r2SCAN run on Li₂USe₃ [Cmmm] finished: ΔE_hull = 21 meV per atom, E_coh per atom = 4.21 eV/atom, ρ_calc = 5.40 g/cm^3, ΔE_f with SOC = -1.509 eV/atom
r²SCAN+U+rVV10 run on KNa2TiCl6 [P1] finished: ΔE_hull = 32 meV per atom, ρ_calc = 2.24 g/cm^3
r2SCAN run on PbPd(BO3)2 [R-3] finished: ΔE_hull = 40 meV per atom, E_coh per atom = 5.33 eV/atom, ρ_calc = 6.19 g/cm^3, ΔE_f with SOC = -1.662 eV/atom
r2SCAN run on calcite-type ScBO₃ [R3̄c] finished: ΔE_hull = 0.0 meV per atom, E_coh per atom = 7.02 eV/atom, ρ_calc = 3.44 g/cm^3; vs lab value: density = 3.47 g/cm³ (calcite, X-ray)